Computed values

| formula | functional | result |
|---|---|---|
| YbHg(110)/Cu₂ZnGeS₄(110), lattice match 2 | r²SCAN+rVV10 | shortest interatomic distance across the interface 2.58 Å; interfacial dipole -1.76 eV |
| ThN(100)/SrSnO₃(010) | r²SCAN+rVV10 | shortest interatomic distance across the interface 2.09 Å; interfacial dipole -0.714 eV |
| Fm-3m Pt(110) on C2/c CaGa4O7(110) | r²SCAN+rVV10 | shortest interatomic distance across the interface 2.04 Å; interfacial dipole 0.766 eV |
| Fm-3m Co2MnGe(100) on P21/c Ca3WO6(001) | r²SCAN+rVV10 | shortest interatomic distance across the interface 1.99 Å; interfacial dipole 2.01 eV |
| I4/mcm Co2B(101) on P63mc AlN(10-10) | r²SCAN+rVV10 | shortest interatomic distance across the interface 2.11 Å; interfacial dipole 0.37 eV |
| body-centered cubic W(100)/B₄C(010) | r²SCAN+rVV10 | shortest interatomic distance across the interface 2.12 Å; interfacial dipole -0.14 eV |
| Fd-3m MgAl2O4(100) on P4/nmm CaHI(001) | r²SCAN+rVV10 | shortest interatomic distance across the interface 2.54 Å |
| TaAs(103)/Bi₄Ge₃O₁₂(110) | r²SCAN+rVV10 | shortest interatomic distance across the interface 1.92 Å; interfacial dipole 0.39 eV |
| TiN(100)/Li₃Sb(100), lattice match 3 | r²SCAN+rVV10 | shortest interatomic distance across the interface 1.93 Å; interfacial dipole 0.341 eV |
| Fm-3m Ir(100) on I4/mmm K2UO4(001) | r²SCAN+rVV10 | shortest interatomic distance across the interface 2.98 Å; interfacial dipole 2.37 eV |
| Pn-3m SiC2N4(100) on Fm-3m CrN(100) | r²SCAN+rVV10 | shortest interatomic distance across the interface 1.74 Å |
| I4/mcm Pt3Ge(101) on P-31m BaSb2O6(11-20) | r²SCAN+rVV10 | shortest interatomic distance across the interface 1.81 Å; interfacial dipole -0.133 eV |